1. Sm2O2(CN2) (space group P-3m1), interstitial O, in the growth that favours it most: r2SCAN with HSE06 band edges formation energy with Fermi level at valence band top (charge 0) 5.19 eV, formation energy with Fermi level at valence band top (charge -1) 7.26 eV, formation energy with Fermi level at valence band top (charge -2) 9.12 eV